compound, symmetry, system, functional, result
Zn3AsBr3, "Pm, #6", -, r²SCAN+rVV10, electric field gradient V_zz at As -4.28 ×10²¹ V/m²; η of the EFG at As 0.64; absolute value of the nuclear quadrupole coupling constant of arsenic 32.2 MHz; max. NQR freq. (As) 17.2 MHz
Na3ZnB5O10, P21/c, -, r²SCAN shifted to the HSE06 gap, threshold energy for direct absorption of 1 per micrometer 6.52 eV; theoretical blueshift of the absorption onset from the bandgap 0.26 eV; threshold energy for direct absorption of 10 per micrometer 8.13 eV; absorption coefficient at 589 nm from direct transitions 0.00 per μm; ideal solar cell efficiency for a 0.5 μm thick absorber with direct absorption only 0.0 %
monoclinic Zn3AsBr2I, "Pm, No. 6", "neutral antisite Br on the As sublattice, 28-atom cell, from the pure elements", DFT-LDA, formation enthalpy 0.7 eV
TaRu2Pd, "P4/mmm, #123", -, r2SCAN meta-GGA, "mean ε2 over 800–2500 nm (interband only, no Drude term) 36"